Simulation summary

Compound	Space group	Functional	Remark	net magnetic moment per f.u. [μ_B]
Cu24Al7Sn	Fm-3m, no. 225	DFT-r2SCAN	-	0.00
LiGdO2	Cmc21	DFT-r2SCAN	-	0.00
Fe5Co3	Im-3m	DFT-PBE	-	18.44
KLiGe2	I-42d, no. 122	DFT-r2SCAN	-	0.00
TaFePb2Si2	C2/m	WC	another spin order may be lower	2.14
BaCu2TiS4	P3121, no. 152	DFT-HSE06	-	0.00
Rb2WBr2F4	I4/mmm, no. 139	r2SCAN+U+rVV10	-	0.00
LiH2SeI	Pmma, no. 51	r2SCAN+rVV10	-	0.00
MnFe2PdCo2	P4mm	DFT-PBEsol	another spin order may be lower	12.62
Hg3(AsO4)I	P21	HSE06+D3	-	0.00
Mn3V(PO4)4	Pm	r2SCAN+U	-	6.0
Y4Ir3Cu	P4/mmm, no. 123	DFT-r2SCAN	-	0.37
Tl2SnAs2O6	R-3m, no. 166	r2SCAN+rVV10	-	0.00
Fe2MnB2	P4/mbm	PBEsol+SOC	-	4.64
Mg3ZnO4	Cm, no. 8	r2SCAN+rVV10	-	0.00
BaCuB2O5	C2, no. 5	revPBE	in its own antiferromagnetic order	0.00